Computed values

Boltzmann equation in r2SCAN, with Ba's mass set to 88.9 run on Ba₂YAlO₅ (P2₁/c, #14), temperature: 300, mass of: Ba, mass: 88.9 finished: share of the lattice thermal conductivity that is tunnelling between modes at 300 K by the Boltzmann equation in r2SCAN, with one element's mass changed = 25.41 %, share of the heat-carrying phonons' scattering that is by four-phonon collisions at 300 K by the Boltzmann equation in r2SCAN, with one element's mass changed = 12.3 %, free path beyond which half of the heat is carried at 300 K by the Boltzmann equation in r2SCAN, with one element's mass changed = 19.2 nm, lattice thermal conductivity along a at 300 K by the Boltzmann equation in r2SCAN, with one element's mass changed = 1.89 W/(m K), lattice thermal conductivity along b at 300 K by the Boltzmann equation in r2SCAN, with one element's mass changed = 2.22 W/(m K), lattice thermal conductivity along c at 300 K by the Boltzmann equation in r2SCAN, with one element's mass changed = 1.86 W/(m K)